1. tetragonal Fe4BeGeB2 in No. 140: DFT-r2SCAN magnetic moment 0.00 μB/formula unit
2. orthorhombic Pd2TeCl2 in No. 72: DFT-PBE magnetic moment 0.00 μB/formula unit
3. hexagonal CoFe3In3SnO12 in No. 186: r²SCAN+U magnetic moment 0.00 μB/formula unit
4. cubic MgHfFe4 in No. 216: SCAN magnetic moment 8.38 μB/formula unit
5. orthorhombic KBaVS4 in No. 62: r²SCAN+rVV10 magnetic moment 0.00 μB/formula unit
6. monoclinic sodium hydrogen sulfide in No. 11: DFT-PBE magnetic moment 0.00 μB/formula unit
7. cubic MgTiPd2 in No. 225: DFT-PBE magnetic moment 0.00 μB/formula unit
8. orthorhombic CaYCu4 in No. 44: DFT-r2SCAN magnetic moment 0.00 μB/formula unit
9. cubic TmPt3 in No. 221: revTPSS (remark: 4f moments left out) magnetic moment 0.00 μB/formula unit
10. cubic Rh4CuGa3 in No. 229: DFT-r2SCAN magnetic moment 0.00 μB/formula unit
11. orthorhombic Ti2IrB2 in No. 65: DFT-r2SCAN magnetic moment 0.00 μB/formula unit
12. tetragonal HfNbO4 in No. 109: r²SCAN+rVV10 magnetic moment 0.00 μB/formula unit
13. PbO2 in Pnma: DFT-r2SCAN magnetic moment 0.00 μB/formula unit
14. cubic Ra2PbTiO6 in No. 225: r²SCANh magnetic moment 0.00 μB/formula unit
15. W3NiGa2C in Fd-3m: DFT-PBEsol magnetic moment 0.00 μB/formula unit
16. tetragonal HfVN2 in No. 123: DFT-PBE (remark: not the ground state; doubtful) magnetic moment 1.37 μB/formula unit